α-tin selenide (Pnma, #62) was studied in vdW-DF-cx, where its elastic stiffness c33 equals 46.1 GPa, its elastic stiffness c44 equals 44.7 GPa and its elastic stiffness c66 equals 17.7 GPa.

AlB2-type magnesium diboride was studied in HSEsol, where its elastic stiffness c33 equals 286 GPa, its elastic stiffness c44 equals 79.9 GPa and its elastic stiffness c66 equals 190 GPa.